Computed values

compound; symmetry; functional; result
VCu4ZnAl2; P4/mmm; DFT-r2SCAN; "average net Bader charge per V atom 0.92 e; average net Bader charge per Cu atom -0.93 e; average net Bader charge per Zn atom 0.08 e; average net Bader charge per Al atom 1.37 e"
C13H13ClN4O; P-1; r2SCAN+rVV10; "average net Bader charge per C atom 0.39 e; average net Bader charge per H atom 0.12 e; average net Bader charge per O atom -1.20 e; average net Bader charge per N atom -1.30 e; average net Bader charge per Cl atom -0.22 e"
Pt4Ni3; R3; DFT-r2SCAN; "average net Bader charge per Ni atom 0.41 e; average net Bader charge per Pt atom -0.31 e"
Ga2Cu2Te3Se; C2; r2SCAN+rVV10; "average net Bader charge per Cu atom 0.26 e; average net Bader charge per Ga atom 0.77 e; average net Bader charge per Te atom -0.44 e; average net Bader charge per Se atom -0.73 e"
C14H11N3S; C2; r2SCAN+rVV10; "average net Bader charge per C atom 0.12 e; average net Bader charge per H atom 0.11 e; average net Bader charge per N atom -1.00 e; average net Bader charge per S atom 0.11 e"
USc2K2Se6; C2/m; r2SCAN+rVV10; "average net Bader charge per K atom 0.81 e; average net Bader charge per Sc atom 1.81 e; average net Bader charge per U atom 1.99 e; average net Bader charge per Se atom -1.21 e"
NbP2O7; P21; DFT-r2SCAN; "average net Bader charge per Nb atom 2.66 e; average net Bader charge per P atom 3.90 e; average net Bader charge per O atom -1.49 e"
LaSe2F; Cm; DFT-r2SCAN; "average net Bader charge per La atom 2.06 e; average net Bader charge per Se atom -0.62 e; average net Bader charge per F atom -0.81 e"
MoNb3SeS7; R3m; r2SCAN+rVV10; "average net Bader charge per Nb atom 1.72 e; average net Bader charge per Mo atom 1.22 e; average net Bader charge per Se atom -0.49 e; average net Bader charge per S atom -0.84 e"
Sn3Se2S; Immm; r2SCAN+rVV10; "average net Bader charge per Sn atom 0.96 e; average net Bader charge per Se atom -0.92 e; average net Bader charge per S atom -1.04 e"
Ca2S2O7; P-1; DFT-r2SCAN; "average net Bader charge per Ca atom 1.68 e; average net Bader charge per S atom 3.35 e; average net Bader charge per O atom -1.44 e"
Pb4BaCs2; Cmcm; DFT-r2SCAN; "average net Bader charge per Cs atom 0.68 e; average net Bader charge per Ba atom 1.23 e; average net Bader charge per Pb atom -0.64 e"
BiLa2Cs3Te6; C2/m; r2SCAN+rVV10; "average net Bader charge per Cs atom 0.76 e; average net Bader charge per La atom 1.76 e; average net Bader charge per Bi atom 0.92 e; average net Bader charge per Te atom -1.12 e"
CuCa4; C2/m; DFT-r2SCAN; "average net Bader charge per Ca atom 0.75 e; average net Bader charge per Cu atom -2.66 e"
α-Ta5Si3; I4/mcm; DFT-r2SCAN; "average net Bader charge per Ta atom 0.76 e; average net Bader charge per Si atom -1.27 e"
CoHoSi2; Cmcm; DFT-r2SCAN; "average net Bader charge per Ho atom 1.61 e; average net Bader charge per Co atom -1.05 e; average net Bader charge per Si atom -0.28 e"